PbMgMnBr6 (space group P-31c) by r2SCAN+U+rVV10 => average net Bader charge per Pb atom 1.25 e, average net Bader charge per Mg atom 1.71 e, average net Bader charge per Mn atom 1.37 e, average net Bader charge per Br atom -0.72 e
Mn3AsO8 (space group P63mc) by r2SCAN+U => average net Bader charge per Mn atom 1.95 e, average net Bader charge per As atom 2.84 e, average net Bader charge per O atom -1.09 e
BaRhIr2Ga4 (space group R-3m) by r²SCAN => average net Bader charge per Ba atom 1.20 e, average net Bader charge per Rh atom -0.49 e, average net Bader charge per Ir atom -1.25 e, average net Bader charge per Ga atom 0.44 e
ZrRh2Zn (space group P4/mmm) by r²SCAN => average net Bader charge per Zr atom 1.67 e, average net Bader charge per Rh atom -0.99 e, average net Bader charge per Zn atom 0.31 e